Calculated properties

r²SCAN, of the electrons alone, at long wavelengths run on Zn2NBr (space group Pna21, no. 33) finished: birefringence = 0.064, index of refraction = 2.221
rev-vdW-DF2 run on K2SnGeF6 (space group R3, no. 146) finished: net magnetization = 0.00 μB/atom